DFT results

According to hybrid DFT (HSE06), the Sn_Ga-P_N associate in GaN (gallium nitride) (remark: shallow levels aren't counted) has an only stable charge state of 1 e. According to hybrid DFT (HSE06), the Sn_Ga-Sn_Ga associate in GaAs (gallium arsenide) (remark: shallow levels aren't counted) has an only stable charge state of 2 e. At the hybrid DFT (HSE06) level, Sn on Ga's site next to Zr on Ga's site in beta-Ga2O3 in C2/m (remark: shallow levels aren't counted) shows an only stable charge state of 2 e. At the hybrid DFT (HSE06) level, the P_Si defect in 4H-silicon carbide (remark: shallow levels aren't counted) shows an only stable charge state of 1 e.